Simulation summary

Calculations on wurtzite CdO in P63mc with DFT (PBEsol) yield a unit cell volume of 65.18 Å³, a number of formula units Z of 2 and a volume per atom of 16.29 Å³. Calculations on Lu₂NiBeB₈ in Amm2 with DFT (r2SCAN) yield a unit cell volume (24 atoms) of 218.4 Å³ and a volume per atom of 9.100 Å³. Calculations on Tl(SO₄)F in C2/c with r²SCAN+rVV10 yield a unit cell volume of 390.6 Å³ and a number of formula units Z of 4. With EAM (force field), we obtain for TaW3Mo2 in Amm2 a unit cell volume of 193.3 Å³ and a number of atoms in the cell of 12. With r²SCAN+rVV10, we obtain for NaBaAs in P4/nmm a unit cell volume of 178.9 Å³, a number of atoms in the cell of 6 and a volume per atom of 29.81 Å³. With r²SCAN+rVV10, we obtain for AgBi₃ in P3m1 a unit cell volume (80 atoms) of 2472 Å³. With PET-MAD-S 1.6 (machine-learned potential), we obtain for Y₂AuCu in P4/mmm a unit cell volume (4 atoms) of 88.41 Å³ and a volume per atom of 22.10 Å³. With PET-OMat-S (machine-learned potential), we obtain for LaB₂C₂ in P4/mbm a unit cell volume of 115.7 Å³, a number of formula units Z of 2 and a volume per atom of 11.57 Å³. Calculations on Fr₂HfH₆ in P3̄m1 with PET-MAD-S 1.6 (machine-learned potential) yield a unit cell volume of 195.6 Å³ and a number of atoms in the cell of 9. Calculations on CdMnSi in P4/nmm with DFT (r2SCAN) yield a unit cell volume (6 atoms) of 96.41 Å³ and a volume per atom of 16.07 Å³. With DFT (PBEsol), we obtain for AgCrSnSe4 in Imma a unit cell volume (28 atoms) of 645.6 Å³ and a volume per atom of 23.06 Å³. Calculations on As₄XeKrO₆ in P1 with vdW-DF3-opt2 yield a unit cell volume of 275.0 Å³, a number of atoms in the cell of 12 and a volume per atom of 22.92 Å³. With DFT (r2SCAN), we obtain for Mg₄Co₃IrSn₄ in I4̄2m (remark: doubtful: the cell isn't fully relaxed) a unit cell volume (24 atoms) of 446.0 Å³. With DFT (r2SCAN), we obtain for GaAl₃P₂Sb₂ in Cm a unit cell volume of 392.3 Å³ and a number of atoms in the cell of 16. Calculations on SrAgSbSe₃ in P2₁/m with hybrid DFT (HSE06) yield a unit cell volume (Z = 2) of 323.3 Å³. With DFT (PBEsol), we obtain for Mo₂N in R3̄m a unit cell volume (hexagonal axes, Z = 3) of 105.5 Å³ and a volume per atom of 11.72 Å³.